According to GGA-PBEsol, Nb4 O5 [P4₂/nmc, #137] has a ΔEf of -2.26 eV atom⁻¹.

According to perturbation theory (r²SCAN), half-Heusler TaCoSn (temperature: 300, bands: hse06, carriers: holes, doping: 19) has a clamped-ion permittivity ε∞ used for AMSET transport calculations of 19.4.

At the r²SCAN level, Mg2 Pd3 Pt1 [Cmmm, #65] shows a ΔEf of -0.59 eV atom⁻¹.

According to r²SCAN, Ga7 Ni1 Sr2 [P4̄m2, #115] has a real part of the dielectric function at 633 nm of -1.7 and an ε2 at 633 nm of 29.